Simulation summary

At the mBJ level, S_P (next to 4 Nb and 2 Ta) in NbTaP₂ (Pc, #7) (doped with 12.5% sulfur) shows a calculated gap between filled and empty levels of 0.000 eV.